Calculated properties

Crystal, Space group, Functional, Result
Rb3NaIr2O8, "C2/m, no. 12", r2SCAN meta-GGA, net spin moment 0.0 Bohr magnetons per atom
KNaWO2F4, P4/nmm, r2SCAN meta-GGA, K 3p electron count per atom (filled states) 6.0; K 3p-band center vs. VBM (occupied states) -11.50 eV; W 5d electron count per atom (filled states) 3.0; W 5d-band center vs. VBM (occupied states) -4.47 eV; O 2p electron count per atom (filled states) 4.9; O 2p-band center vs. VBM (occupied states) -1.02 eV